{"compound": "LiAg4F7", "space_group": "P1", "method": "r2SCAN", "cell volume [Å³]": 157.8, "number of atoms in the cell": 12}
{"compound": "K4AuBr2Cl", "space_group": "P2/m", "method": "PBEsol", "volume of the conventional unit cell (Z = 1) [Å³]": 274.7}
{"compound": "Tl2AgYBr6", "space_group": "P21/c", "method": "r²SCAN+rVV10", "unit cell volume [Å³]": 627.4, "number of atoms in the cell": 20}
{"compound": "Nb16V15IO80", "space_group": "Cm", "method": "r2SCAN", "unit cell volume [Å³]": 3660, "number of atoms in the cell": 224, "volume per atom [Å³]": 16.34}
{"compound": "Ta2W2Mo", "space_group": "Fmm2", "method": "EAM (force field)", "unit cell volume [Å³]": 331.6, "number of atoms in the cell": 20}
{"compound": "MoPO5", "space_group": "P4/n", "method": "PBEsol", "conventional cell volume (Z = 2) [Å³]": 162.2, "volume per atom [Å³]": 11.59}
{"compound": "Ta3IrRh2", "space_group": "P4/mmm", "method": "PET-MAD-S 1.6 (machine-learned potential)", "unit cell volume [Å³]": 94.35, "number of atoms in the cell": 6}
{"compound": "Ti4CdInC2", "space_group": "P-6m2", "method": "r2SCAN", "cell volume V [Å³]": 119.8, "number of atoms in the cell": 8, "volume per atom [Å³]": 14.98}